crystal & space group & functional & remark & result \\
\hline
Li$_{2}$Y$_{2}$SiS$_{6}$ & Cc & PBEsol & - & unit-cell volume 938.4 Å³; number of formula units Z 4 \\
RhAl$_{2}$Cu$_{2}$ & P4/m & PET-MAD-S 1.6 (machine-learned potential) & doubtful: it relaxed to a cell whose proportions differ from the given one's by over 8% & unit cell volume 127.6 Å³; number of formula units Z 2 \\
WO3 & P4/nmm & SevenNet-0 (machine-learned potential) & - & volume of the conventional unit cell (8 atoms) 115.6 Å³; volume per atom 14.45 Å³ \\
RuPdAs & F$\bar{4}$3m & PET-OMat-S (machine-learned potential) & - & volume of the conventional unit cell (Z = 4) 194.0 Å³; volume per atom 16.17 Å³ \\
Ga7As3O18 & P-1 & r²SCAN & - & cell volume 282.0 Å³; number of atoms in the cell 28 \\
B2NP & P3m1 & SCAN & - & unit cell volume 34.98 Å³; number of formula units Z 1 \\
germanium phosphide & P$\bar{3}$m1 & rev-vdW-DF2 & - & conventional cell volume (4 atoms) 81.14 Å³; volume per atom 20.28 Å³ \\
CdCl2-type manganese dichloride & - & rev-vdW-DF2 & not the ground state & cell volume (hexagonal axes, 9 atoms) 201.8 Å³ \\
CuAlSnS$_{4}$ & I$\bar{4}$ & LAK & - & unit cell volume (Z = 2) 316.3 Å³ \\
Rh6BiAs4 & P-6m2 & r²SCAN & - & volume of the conventional unit cell 173.2 Å³; number of atoms in the cell 11 \\
kagome-staircase nickel orthovanadate & - & PBEsol & - & unit cell volume 534.0 Å³; number of formula units Z 4 \\
dimanganese boride & I4/mcm & MS1 & - & volume of the unit cell (12 atoms) 101.5 Å³ \\
Ba$_{4}$FeNbO$_{8}$ & P2$_{1}$/c & r2SCAN+U & - & volume of the conventional unit cell 944.7 Å³; number of formula units Z 4 \\
LaYGaSi & Amm2 & r²SCAN & - & cell volume (8 atoms) 199.9 Å³ \\
VAu$_{3}$ & P6$_{3}$/mmc & MACE-MPA-0 (machine-learned potential) & not the ground state & cell volume V 138.3 Å³; number of formula units Z 2; volume per atom 17.29 Å³ \\
Ru$_{2}$NiSi$_{6}$ & Immm & PBE & - & volume of the conventional unit cell (18 atoms) 258.6 Å³; volume per atom 14.37 Å³ \\
Cs$_{2}$AgScF$_{6}$ & Fm$\bar{3}$m & r2SCAN+rVV10 & - & volume of the unit cell (40 atoms) 706.4 Å³; volume per atom 17.66 Å³ \\
Ba$_{2}$GdInSe$_{5}$ & Cmc2$_{1}$ & PBEsol & - & cell volume V (36 atoms) 1045 Å³ \\
Sr$_{2}$PdZn & R3m & r2SCAN+rVV10+SOC & - & cell volume (hexagonal axes) 392.9 Å³; number of formula units Z 3 \\
GeAl$_{2}$ZrO$_{6}$ & P$\bar{3}$m1 & MACE-MPA-0 (machine-learned potential) & doubtful: it relaxed to a cell whose proportions differ from the given one's by over 8% & volume of the conventional unit cell (Z = 1) 110.5 Å³ \\
Na$_{3}$YP$_{2}$O$_{8}$ & C2/m & PBEsol & - & conventional cell volume 349.8 Å³; number of formula units Z 2; volume per atom 12.49 Å³ \\
zinc-blende HfC & F-43m & PBE & - & conventional cell volume (8 atoms) 128.2 Å³ \\
DySI & Pmmn & PET-OMat-S+D3(BJ) (machine-learned potential) & not the ground state & unit-cell volume (Z = 2) 198.1 Å³ \\
lanthanum indate & P2$_{1}$/m & PET-OMat-S (machine-learned potential) & - & conventional cell volume 167.7 Å³; number of formula units Z 2 \\